Calculated properties

| Compound | Symmetry | Theory | Cell volume [Å³] | Number of formula units Z | Volume per atom [Å³] |
|---|---|---|---|---|---|
| Tm4N2S3 | C2/m | r²SCAN | 361.4 | 2 | 20.08 |